Calculated properties

LiSbO3 [R-3] by rev-vdW-DF2 → unit-cell volume (hexagonal axes) 345.3 Å³, number of atoms in the cell 30
hafnium titanate [C2/c] by r²SCANh → unit-cell volume (24 atoms) 250.1 Å³
SrZrAl8 [C2/m] by GGA-PBEsol → unit-cell volume (Z = 2) 397.8 Å³
SrCaCu<sub>2</sub> [Fm-3m] by GGA-PBEsol → unit-cell volume 372.6 Å³, number of atoms in the cell 16
AlGaNAs [Cm] by GGA-PBEsol → unit-cell volume (16 atoms) 260.7 Å³
WTi<sub>3</sub>C<sub>4</sub> [Pmm2] by HISS → unit-cell volume (Z = 1) 83.64 Å³
Sr<sub>2</sub>Mn<sub>3</sub>(HPO<sub>4</sub>)<sub>2</sub>(PO<sub>4</sub>)<sub>2</sub> [P2<sub>1</sub>/c] by r²SCAN+U → unit-cell volume (54 atoms) 650.7 Å³
Ga<sub>7</sub>N<sub>5</sub>As<sub>2</sub> [R3m] by r²SCAN → unit-cell volume (hexagonal axes, Z = 3) 618.3 Å³, volume per atom 14.72 Å³
CdSiTe<sub>2</sub> [P-6m2] by rev-vdW-DF2 → unit-cell volume (8 atoms) 251.7 Å³, volume per atom 31.46 Å³
nickeline (NiAs) [P63/mmc] by GGA-PBE → unit-cell volume (Z = 2) 58.19 Å³, volume per atom 14.55 Å³
K<sub>2</sub>MgSnTe<sub>4</sub> [I-42m] by r²SCAN+rVV10 → unit-cell volume (16 atoms) 539.5 Å³
Rh<sub>2</sub>CuZn<sub>3</sub> [Cmmm] by r²SCAN → unit-cell volume (12 atoms) 156.7 Å³
SnGe3Se2Te2 [Cm] by HISS (remark: doubtful: it relaxed to a cell whose proportions differ from the given one's by over 8%) → unit-cell volume 431.9 Å³, number of formula units Z 2
AgRh<sub>2</sub>Ir<sub>3</sub>Sb<sub>4</sub>Te<sub>8</sub> [P-3] by r²SCAN+rVV10 → unit-cell volume (36 atoms) 829.1 Å³
MoAl<sub>2</sub> [P4/mmm] by GGA-PBEsol → unit-cell volume 56.11 Å³, number of atoms in the cell 3, volume per atom 18.70 Å³
Y<sub>4</sub>AuTa<sub>11</sub>O<sub>36</sub> [P-1] by r²SCANh → unit-cell volume 637.0 Å³, number of formula units Z 1, volume per atom 12.25 Å³